First-principles data

Ag2Fe2ZrO5 (P-1)
functional: r2SCAN+U
density: 6.76 g/cm³
energy above competing phases: 96 meV/atom
states at Fermi level: 0.05 per eV per atom

La$_3$AlSi$_2$ (Pnma)
functional: r2SCAN+rVV10
density: 5.17 g/cm³
energy above competing phases: 30 meV/atom
cohesive energy: 5.04 eV/atom
states at Fermi level: 0.56 per eV per atom